Crystal, Symmetry, Theory, Remark, Result, experimental value
Ga2SiTe, No. 122, r²SCAN and r²SCAN+rVV10, -, ε∞ 12.2; ionic dielectric constant ε_ion 2.27; refr. index 3.49; optical birefringence 0.032; electronic zero-frequency reflectivity R(0) 0.308; electronic polarizability 19.2 Å³ per formula unit, -
MgGe(BO3)2, R-3, HSE, -, ε∞ 3.09; refr. index 1.76; optical birefringence 0.119; electronic zero-frequency reflectivity R(0) 0.076; electronic polarizability 8.52 Å³ per formula unit, -
SrCuScSe3, No. 11, HSE, -, ε∞ 6.65; refr. index 2.58; optical birefringence 0.274; electronic zero-frequency reflectivity R(0) 0.195; electronic polarizability 22.0 Å³ per formula unit, -
beryllium sulfide, No. 160, HSE, -, ε∞ 4.90; refr. index 2.21; optical birefringence 0.004; electronic zero-frequency reflectivity R(0) 0.143; electronic polarizability 3.90 Å³ per formula unit, -
SrS2O7, P-1, r²SCAN, -, ε∞ 2.01; ionic dielectric constant ε_ion 2.58; refr. index 1.42; optical birefringence 0.023; electronic zero-frequency reflectivity R(0) 0.030; electronic polarizability 11.4 Å³ per formula unit, -
zircon-type ZrSiO4, -, HSE, -, ε∞ 3.69; refr. index 1.92; optical birefringence 0.054; electronic zero-frequency reflectivity R(0) 0.099; electronic polarizability 7.41 Å³ per formula unit, "electronic permittivity 3.84 (zircon, at optical frequencies, approximate), refractive index 1.923 (zircon, white light), size of the birefringence 0.059 (zircon, high-type zircon)"
Zn2Si2AsP3, No. 5, HSEsol, -, ε∞ 9.32; lowest optical phonon frequency at Γ 98 cm^-1; maximum phonon frequency ω_max at Γ (with NAC) 525 cm^-1, -
Mn(BF4)F, No. 15, r²SCAN+U and HSE06, -, ε∞ 1.90; ionic dielectric constant ε_ion 3.08; refr. index 1.38; optical birefringence 0.035; electronic zero-frequency reflectivity R(0) 0.025; electronic polarizability 5.05 Å³ per formula unit, -
CaCrF6, No. 148, HSE, -, ε∞ 2.25; refr. index 1.50; optical birefringence 0.010; electronic zero-frequency reflectivity R(0) 0.040; electronic polarizability 8.04 Å³ per formula unit, -
MgBe2Se3, No. 9, HSE, -, ε∞ 5.12; refr. index 2.26; optical birefringence 0.005; electronic zero-frequency reflectivity R(0) 0.150; electronic polarizability 16.5 Å³ per formula unit, -
strontium tungstate, No. 36, HSE, -, ε∞ 4.27; refr. index 2.07; optical birefringence 0.147; electronic zero-frequency reflectivity R(0) 0.121; electronic polarizability 10.1 Å³ per formula unit, "SrWO4 (I41/a): refractive index 1.8618 (at 589 nm, in the basal plane)"
antifluorite K2ReBr6, Fm-3m, r²SCAN+rVV10 and HSE06, has imaginary modes, ε∞ 3.59; refr. index 1.90; optical birefringence 0.000; electronic zero-frequency reflectivity R(0) 0.096; electronic polarizability 30.2 Å³ per formula unit; max. polar LO freq. 238 cm^-1, -
Ba2HfO4, No. 139, HSE, -, ε∞ 3.87; refr. index 1.97; optical birefringence 0.021; electronic zero-frequency reflectivity R(0) 0.106; electronic polarizability 13.7 Å³ per formula unit, -
Sr2FeAuO6, No. 12, r²SCAN+U and HSE06, -, ε∞ 7.67; ionic dielectric constant ε_ion 17.0; refr. index 2.77; optical birefringence 0.043; electronic zero-frequency reflectivity R(0) 0.220; electronic polarizability 20.3 Å³ per formula unit, -
Na2Se2O7, No. 2, r²SCAN, -, ε∞ 2.56; ionic dielectric constant ε_ion 3.39; refr. index 1.60; optical birefringence 0.079; electronic zero-frequency reflectivity R(0) 0.053; electronic polarizability 12.6 Å³ per formula unit, -
Ca3Al2Si3O12, No. 230, BLYP, -, ε∞ 3.16, -